First-principles data

Task: estimate the r2SCAN+rVV10 result for tantalum diboride (0001)/BST50(100) [perovskite (110)] (remark: this method failed a lab check: work of separation).
Answer: W_sep 2.12 J/m^2

Q: What does r2SCAN+rVV10 give for NdMg2(110)/copper(110)?
A: The W_sep is 2.77 J/m^2, the shortest interfacial contact distance is 2.51 angstrom and the contact potential difference is -1.30 eV.

Task: estimate the r2SCAN+rVV10 result for silicon disulfide (010)/arsenic telluride (001).
Answer: W_sep 0.211 J/m^2, shortest interfacial contact distance 3.46 angstrom and interfacial dipole energy -0.118 eV

Q: What does r2SCAN+rVV10 give for Im-3m Cr(110) on Fm-3m Cu(110)?
A: The W_sep is 3.65 J/m^2, the shortest interfacial contact distance is 2.39 angstrom and the contact potential difference is 0.325 eV.

Q: What does r2SCAN+rVV10 give for rhenium(10-10)/barium oxide (100) (remark: this method failed a lab check: work of separation)?
A: The W_sep is 1.42 J/m^2.

Task: estimate the r2SCAN+rVV10 result for potassium antimonide (0001)/RbTmO2(0001).
Answer: W_sep 0.743 J/m^2, shortest interfacial contact distance 2.57 angstrom and interfacial dipole energy 3.00 eV

Task: estimate the r2SCAN+rVV10 result for tin dioxide (110)/Rb2P3(001).
Answer: W_sep 0.75 J/m^2, shortest interfacial contact distance 2.74 angstrom and interfacial dipole energy 4.38 eV

Q: What does r2SCAN+rVV10 give for Im-3m Li(110) on P4/mmm TiAl(101)?
A: The W_sep is 1.86 J/m^2, the shortest interfacial contact distance is 2.70 angstrom and the contact potential difference is -1.10 eV.

Task: estimate the r2SCAN+rVV10 result for Pnma GeSe(001) on Fm-3m PoO2(110).
Answer: W_sep 0.18 J/m^2, shortest interfacial contact distance 1.74 angstrom and interfacial dipole energy 0.36 eV

Task: estimate the r2SCAN+rVV10 result for dititanium nitride (110)/trimolybdenum silicide (111).
Answer: W_sep 4.94 J/m^2, shortest interfacial contact distance 2.42 angstrom and contact potential difference -0.583 eV

Task: estimate the r2SCAN+rVV10 result for indium(110)/silicon carbide (110) (F-43m) (remark: this method failed a lab check: work of separation).
Answer: W_sep 1.86 J/m^2

Q: What does r2SCAN+rVV10 give for pentatungsten trisilicide (100)/Ti5Si4(001)?
A: The W_sep is 3.48 J/m^2, the shortest interfacial contact distance is 2.39 angstrom and the contact potential difference is 0.902 eV.

Q: What does r2SCAN+rVV10 give for thorium monotelluride (110)/potassium trisulfide (010) (remark: this method failed a lab check: work of separation)?
A: The W_sep is 2.51 J/m^2.

Q: What does r2SCAN+rVV10 give for copper aluminum diselenide (101)/yttrium oxyfluoride (0001)?
A: The W_sep is 0.511 J/m^2, the shortest interfacial contact distance is 1.73 angstrom and the interfacial dipole energy is 1.61 eV.

Q: What does r2SCAN+rVV10 give for the ε-TaN-type tantalum nitride (10−11)–bismuth(0001) interface?
A: The W_sep is 1.11 J/m^2, the work of adhesion W_ad (at most 2γ_metal) is 0.62 J/m^2, the wetting angle θ is 0 ° and the interfacial distance is 1.95 angstrom.

Task: estimate the r2SCAN+rVV10 result for tungsten diboride (0001)/cadmium telluride (110) (remark: this method failed a lab check: work of separation).
Answer: W_sep 2.00 J/m^2

Task: estimate the r2SCAN+rVV10 result for Cmcm VB(010) on P-3m1 PdTe2(0001).
Answer: W_sep 2.93 J/m^2, shortest interfacial contact distance 2.62 angstrom and contact potential difference -0.65 eV

Task: estimate the r2SCAN+rVV10 result for the nickel monosilicide (011)–bismuth(0001) interface.
Answer: W_sep 1.03 J/m^2, wetting angle θ 0 ° and interfacial distance 2.08 angstrom

Task: estimate the r2SCAN+rVV10 result for Pd5B2(11-1)/lanthanum nitride (100) (remark: this method failed a lab check: work of separation).
Answer: W_sep 1.87 J/m^2

Task: estimate the r2SCAN+rVV10 result for P63/mmc ZrNi3(10-10) on Cmc21 Si2N2O(010) (remark: this method failed a lab check: work of separation).
Answer: W_sep 2.75 J/m^2

Task: estimate the r2SCAN+rVV10 result for P63mc ZnO(10-10) on R-3m RbNdO2(0001).
Answer: W_sep 0.45 J/m^2, shortest interfacial contact distance 2.83 angstrom and interfacial dipole energy 2.99 eV

Task: estimate the r2SCAN+rVV10 result for Fdd2 Au2O3(010) on Cmcm Ta3N5(001).
Answer: W_sep 3.29 J/m^2, shortest interfacial contact distance 2.06 angstrom and interfacial dipole energy 1.13 eV

Task: estimate the r2SCAN+rVV10 result for bilayer MgCl2 (group 164).
Answer: work of separation W_sep 0.17 J/m^2, shear-mode force constant per unit area 9.6 GPa/nm and vdW gap between facing atomic planes 3.114 angstrom

Task: estimate the r2SCAN+rVV10 result for Cu3Au(111)/iron platinum (101).
Answer: W_sep 3.59 J/m^2, shortest interfacial contact distance 2.60 angstrom and contact potential difference 0.08 eV